First-principles data

1. Ba₂HfSe₄ (P2₁/m, No. 11): r²SCAN+rVV10 ratio of bulk to shear moduli (K/G) 2.83, speed of longitudinal sound waves 2.82 km s⁻¹, transverse acoustic velocity 1.38 km s⁻¹, mean sound velocity v_m 1.55 km s⁻¹, θ_Debye 144 K, amorphous limit of the lattice thermal conductivity 0.30 W/mK
2. Fe₈Al₂Si (C2/m, No. 12): r²SCAN (remark: metallic, and in good metals electrons carry most of the heat) ratio of bulk to shear moduli (K/G) 2.73, speed of longitudinal sound waves 5.77 km s⁻¹, transverse acoustic velocity 2.86 km s⁻¹, mean sound velocity v_m 3.21 km s⁻¹, θ_Debye 418 K, amorphous limit of the lattice thermal conductivity 1.2 W/mK